Computed values

monoclinic Sr49Zn26 (space group #10), no spin
functional: r²SCAN
atomic volume: 40.8 Å³/atom

CsMnCl3 (space group R-3m)
functional: r2SCAN+U
ΔE_f: -1.96 eV/atom
experiment: formation enthalpy -228.8 kcal/mol (CsMnCl3-I, rhombohedral, 298 K, solution calorimetry)

monoclinic CoMn2F6 (space group #15)
functional: r2SCAN+U
largest site-resolved magnetic moment: 4.23 Bohr magnetons
magnetization: 0.00 T
energy of the lowest non-ferromagnetic order relative to the ferromagnetic state: -14 meV per magnetic atom

rhombohedral CSi7 (space group #146), -1.5% uniaxial strain along [11-20]
functional: MACE-MPA-0 (machine-learned potential)
atomic volume: 15.7 Å³/atom